Calculated properties

tetragonal Cr2CuO4 (space group I41/amd), (001) face, top layer Cu, then Cr2O4 by r²SCAN -> work function 4.42 eV
WHfSi (space group Pnma), (101) face, top layer HfSi, then Hf by r²SCAN -> work function 3.84 eV
SrPdAu4 (space group P-6m2), (10-11) surface, ending in half a plane of Pd over SrAu2 by r²SCAN -> work function 3.64 eV
AgPd (space group P63/mmc), (20-23) face by r²SCAN -> work function 4.73 eV
ThCr2Si2-type BaRu2As2 (space group I4/mmm), (101) surface, 7.8 Å film by r²SCAN -> work function 4.17 eV
NbWMo2B4 (space group Amm2), (100) surface, ending in MoB over WB by r²SCAN -> work function 4.27 eV
NdCrOSe2 (space group C2/m), (001) surface, ending in NdSe over O by r²SCAN -> work function 2.93 eV
Pd2LuSi (space group Pnma), (111) face by r²SCAN -> work function 3.98 eV
Al6Fe (space group Cmcm), (201) face, treated as non-magnetic by r²SCAN -> work function 4.17 eV
Bi3Ga3Zr10 (space group P-62m), (10-12) face by r²SCAN -> work function 3.91 eV
VAs2 (space group C2/m), (20-1) face, top layer As, then As and V by r²SCAN -> work function 5.00 eV
NiCuF5 (space group P-1), (100) face, top layer F, then F and CuNi by r²SCAN (remark: The work function lies outside the usual range, so it may be wrong) -> work function 6.87 eV
KInHf2N4 (space group R-3m), (0001) surface by r²SCAN -> work function 1.67 eV
MnP-type PdSi (space group Pnma), (011) surface by r²SCAN -> work function 4.80 eV
Cr5ZrP3 (space group P21/m), (10-1) face, top layer Zr, then 2 Cr by r²SCAN -> work function 3.35 eV
InMn2Ti3 (space group P4/mmm), (100) face, top layer 3 Ti, then Mn2In by r²SCAN -> work function 3.74 eV
Ni5La2C3 (space group P4/mbm), (100) face, top layer Ni, then La by r²SCAN -> work function 3.15 eV
Zn4Pt5Sc (space group P4/mmm), (110) face, d_slab = 8.2 Å by r²SCAN+SOC -> work function 4.47 eV
Zr2Fe3Si (space group P63/mmc), (10-11) surface by r²SCAN -> work function 3.43 eV
SrC18 (space group P-62m), (0001) surface, ending in 6 C over 6 C and Sr by r²SCAN+rVV10 -> work function 3.97 eV
Al5Te4Se4 (space group F-43m), (100) face by r²SCAN -> work function 5.82 eV
Y2N (space group R-3m), (10-17) face by r²SCAN -> work function 3.00 eV
WV2TiN2 (space group Imm2), (100) face, d_slab = 7.9 Å by r²SCAN -> work function 3.64 eV
NbGaSi (space group Cmcm), (151) surface by r²SCAN -> work function 4.11 eV
Sn2Cu2Pd (space group P-6m2), (11-20) face, d_slab = 4.4 Å by r²SCAN+SOC -> work function 4.63 eV
Ru2WMg (space group Fm-3m), (331) face by r²SCAN -> work function 4.20 eV
SnCu2Te3 (space group Imm2), (100) face, d_slab = 8.6 Å by r²SCAN -> work function 5.12 eV
ordered ScP0.5As0.5 (space group P63/mmc), (11-20) face, d_slab = 9.4 Å by AM05 -> work function 4.00 eV
Zn6HfSc5 (space group Cmmm), (010) face, d_slab = 20.9 Å by r²SCAN+SOC -> work function 3.88 eV
Eu2PI (space group R-3m), (11-20) surface, 6.4 Å film by r²SCAN -> work function 2.64 eV
Ag2HfCl6, neutral Ag vacancy in a sheet, 36-atom cell by BEEF-vdW -> work function 7.36 eV
PtNi6Zn2 (space group C2/m), (100) surface, 11.3 Å film by HISS (remark: doubtful) -> work function 4.05 eV